Computed values

Crystal, Symmetry, System, Method, Remark, Result
Ag₄Zn₈Ge, Pmm2, -, r2SCAN, -, lightness (L*) 90; CIE 1976 a* coordinate -2; b* 4; chroma C* 5
Sr₂LaPaBi₄, P2/m, -, r²SCAN with spin–orbit coupling, -, energy separation of the spin-split valence bands 0.00 meV; valence-band spin-splitting constant 0.00 eV Å; spin-splitting energy ΔE (CB) 0.00 meV; conduction band spin splitting parameter αc 0.00 eV Å
SrAu3Si2, C2/m, -, r2SCAN, -, formation energy per atom -0.43 eV atom⁻¹
Hf(0001)/Ta₂C(011̄2) stack, -, -, r²SCAN+rVV10, -, ideal work of separation (W_sep) 4.07 J/m²; W_adh (upper limit 2 × metal surface energy) 4.07 J/m²; Young's contact angle 28 degrees; vertical distance across the interface 1.95 angstrom
Cu₃Zn₂, R3̄m, -, r2SCAN, -, electric field gradient Vzz at Zn -2.16 ×10²¹ V/m²; asymmetry parameter η of the Zn EFG tensor 0.00; magnitude of CQ(Zn) 6.38 MHz; highest-frequency Zn NQR line 1.91 MHz
ordered Mg₀.₂₅Zn₀.₇₅Se, P4̄3m, "Zn_Mg defect, in the growth that favours it most", r²SCAN with HSE06 band edges, -, formation energy for EF in the middle of the band gap -0.07 eV
LaB₄, P4/mbm, -, r2SCAN, -, elastic constant C11 402 GPa; elastic constant C12 58.7 GPa; elastic constant C13 53.6 GPa; elastic constant C33 419 GPa; elastic constant C44 150 GPa; elastic constant C66 154 GPa
La₂Mo₂O₇, I4₁/a, -, r²SCAN+U, -, La root mean square displacement (1D RMSD) at 0 K 0.035 angstrom; Mo root mean square displacement (1D RMSD) at 0 K 0.031 angstrom; O root mean square displacement (1D RMSD) at 0 K 0.056 angstrom
Y4GeAs3, Pm-3m, -, r2SCAN, -, Y 4d partial density of states at the Fermi level per eV per Y atom 0.20; Ge 4s partial density of states at the Fermi level per eV per Ge atom 0.006; Ge 4p partial density of states at the Fermi level per eV per Ge atom 0.87; As 4s partial density of states at the Fermi level per eV per As atom 0.002; As 4p partial density of states at the Fermi level per eV per As atom 0.14
amorphous 55Ta₂O₅·26.4HfO₂·18.6ZrO₂, -, -, r2SCAN, a learned potential made the glass, static dielectric constant 19.091
Pd₂AgSe, Cmcm, -, r2SCAN, -, ε2 at 3 eV excluding the intraband (Drude) term 9.1; ε2 at 5 eV excluding the intraband (Drude) term 5.1
W2Zr2S7Se, P3m1, -, r²SCAN+D3(BJ), -, lowest zone-center optical phonon frequency (negative if imaginary) 13.88 cm^-1
Ca₂RhCuGa, Imm2, "(011)-oriented surface, Ca-terminated, with Cu beneath and, on the other side, Ca-terminated, with Rh beneath", r2SCAN, -, γ_avg 0.96 J/m²; azimuthally averaged mean surface stress (tensile > 0) 1.1 N/m
MnCo₂Ni₅, Fmm2, -, r2SCAN, -, compression modulus 200 GPa
Zr₅Ir₃, P6₃/mcm, -, r2SCAN, -, λ 0.73; Σλ_ν/λ for the three lowest phonon branches (ν = 1–3) 18 %; superconducting Tc 3.8 K; anisotropic Tc 4.3 K; Tc (McMillan) 4.1 K; Allen–Dynes Tc 4.2 K
LaAgSeS, R-3m, holes, r²SCAN with spin–orbit coupling, -, maximum power factor per unit relaxation time (PF/τ) at 300 K 11 ×10¹⁰ W/(m K² s); maximum power factor per unit relaxation time (PF/τ) at 600 K 32 ×10¹⁰ W/(m K² s); maximum power factor per unit relaxation time (PF/τ) at 900 K 49 ×10¹⁰ W/(m K² s)
FeMoO₄, P2/c, -, HSE06, -, largest magnitude of the magnetisation integrated over one Fe-centred atomic sphere 3.43 Bohr magnetons
La₂Pt₅B₂, P4/mmm, -, r2SCAN, -, density ρ 13.65 g/cm3; formation energy with respect to competing phases 197 meV atom⁻¹; energy of cohesion 6.20 eV atom⁻¹; DOS at EF 0.31 per eV per atom
ordered K₀.₂₅Li₀.₇₅CuF₃, C2/m, -, r²SCAN+U, -, "theoretical smallest direct band-gap energy Eg,dir 2.97 eV"
MgBeSe₂, I4̄2d, Si_Se defect, "r²SCAN, against HSE06's band edges", -, donor energy level below the bottom of the conduction band 2.21 eV; EA − EV 2.01 eV; distance of the deepest charge transition level from the closer band edge 1.64 eV
ordered PbZr₀.₅Ti₀.₅O₃, Cm, -, r2SCAN, -, elastic constant C44 72.7 GPa; elastic constant C55 64.4 GPa; elastic constant C66 10.5 GPa; elastic constant C15 -6.0 GPa; elastic constant C25 8.8 GPa; elastic constant C35 23.7 GPa
Sr₂BiGaO₅, Cmc2₁, -, HSE06, -, theoretical bandgap energy 3.08 eV
YTi₂Co₂, I4/mmm, -, r2SCAN, "metallic, and in good metals electrons carry most of the heat", "ratio of bulk modulus to shear modulus 3.19; P-wave velocity VP 5.51 km/s; transverse sound velocity 2.59 km/s; Debye-averaged speed of sound 2.92 km/s; θD 340 K; κL,min 0.91 W/(m K)"
Pt₃Cd₂Ga, R3̄m, -, r2SCAN, -, hyperbolic bandwidth 0.00 eV; mean imaginary part of the interband dielectric function from 800 to 2500 nm 31
RbNaPtCl₆, P312, -, r²SCAN+rVV10, -, energy above the convex hull 85 meV atom⁻¹; energy of cohesion 3.16 eV atom⁻¹; density ρ 3.20 g/cm3; ΔHf (incl. SOC) -1.389 eV atom⁻¹
CoCu₃, I4/mmm, -, MACE-MPA-0 (machine-learned potential), -, elastic stiffness constant C44 90.26 GPa; isotropic Poisson ratio (VRH) 0.319; longitudinal sound speed in the polycrystalline material 4.984 km/s; transverse wave speed cT in a polycrystalline solid 2.571 km/s; Debye temperature from elastic wave velocities 376.9 K
La₄Au₃Zn, Pmm2, -, r2SCAN, -, cell volume per atom 27.7 A^3/atom
Zr₅AlSn₃, P6₃/mcm, -, r2SCAN, -, theoretical electronic band gap Eg with SOC included 0.00 eV
RaBe₂H₆, C2/c, -, r2SCAN, -, cell volume per atom 11.1 A^3/atom
MgV₄GaC₂, P6̄m2, -, r2SCAN, -, minimum vanadium–carbon bond distance d_min 1.99 angstrom; minimum vanadium–gallium bond distance d_min 2.69 angstrom; nearest-neighbour spacing d(Mg–Mg) 2.93 angstrom
SrNi₂P₂, I4/mmm, -, WC, -, DOS within ~0.2 eV of EF 0.629 states/eV per atom
NiSbAsO₆, P3̄1c, -, r²SCAN+U, -, AFM ordering temperature (TN) 16 K; molecular-field ordering temperature 22 K; paramagnetic Curie temperature θp -22 K; spin wave (SW) bandwidth WSW 5.8 meV; largest spin-wave velocity 3.8 km/s